Simulation summary

| crystal | symmetry | theory | remark | total magnetic moment [μB per formula unit] |
|---|---|---|---|---|
| LiNb3Br4 | P-1 | r²SCAN | - | 0.00 |
| half-Heusler HfIrSb | F-43m | r²SCAN | - | 0.00 |
| KCuThTe3 | Cmcm | r²SCAN+rVV10 | - | 0.00 |
| antimony trifluoride | Imm2 | HSE06+D3 | - | 0.00 |
| Chevrel-phase Mo3Se4 | - | r²SCAN | - | 0.00 |
| KMo2O4 | Fd-3m | SCAN | not the ground state | 5.00 |
| RbPtFeF5 | Imma | PBE+U | - | 0.00 |
| thallium arsenic selenide | R3m | PBE | - | 0.00 |
| Er6CoTe2 | Amm2 | r²SCAN+rVV10 | 4f moments left out; the magnetic order is undecided | 0.00 |
| KNiZrF7 | Cmcm | r²SCAN+U | the magnetic order is undecided | 2.0 |
| NaNiAs | P63/mmc | r²SCAN | - | 0.00 |
| aluminum orthoborate | Pbcn | r²SCAN0 | - | 0.00 |
| MnCo4B2Si | I4/mcm | PBE | other calculations of this phase find no net moment | 4.45 |
| cubic CsFeO2 | - | r²SCAN | not the ground state | 5.0 |
| Lu2CoNi3 | R-3m | PBEsol | another spin order may be lower | 0.51 |
| TiCuSn | P63mc | r²SCAN+rVV10 | the magnetic order is undecided | 0.00 |
| MgSn(BO3)2 | R-3 | HSE06 | - | 0.00 |
| Ba2La2Th2O9 | C2/m | r²SCAN | - | 0.00 |
| MnNi4Co5 | P3m1 | PBEsol | another spin order may be lower | 9.07 |
| cerium hexaboride | Pm-3m | BEEF-vdW | in its own antiferromagnetic order | 0.00 |
| K2CuFeH6 | P4/mmm | AM05 | another spin order may be lower | 1.97 |
| MgZr7TaAl2Pb4N4 | Pm | r²SCAN | - | 0.00 |
| pyrochlore lutetium titanate | Fd-3m | r²SCAN | - | 0.00 |
| HfTi3CN3 | Pm-3m | r²SCAN | - | 0.00 |